Calculated properties

When Y2AuSi [P21/m] is calculated with DFT-r2SCAN, the Im ε_inter at ħω = 3 eV is 8.0 and the Im ε_inter at ħω = 5 eV is 8.6.

When amorphous Zn54Sn46 oxide is calculated with r2SCAN+rVV10 (remark: a learned potential made the glass), the electronic dielectric constant is 4.31 and the static dielectric constant is 15.4.